Calculated properties

r2SCAN+rVV10 predicts that CrVS4 (C2, #5) has an intralayer hole effective mass of 2.1 m₀, a DOS effective mass m*_DOS (holes) of 1.4 m₀, a 300 K effective density of valence-band states NV of 4.3e+19 cm^-3, a splitting between the top valence band and the next same-spin band of 0.28 eV and an energy separation between the spin-up and spin-down valence-band maxima of 0.16 eV.

r2SCAN+rVV10 predicts that NaUCl4 (C2/m, #12) has an intralayer hole effective mass of 6.8 m₀, a DOS effective mass m*_DOS (holes) of 11 m₀, a 300 K effective density of valence-band states NV of 8.8e+20 cm^-3 and a splitting between the top valence band and the next same-spin band of 0.00 eV.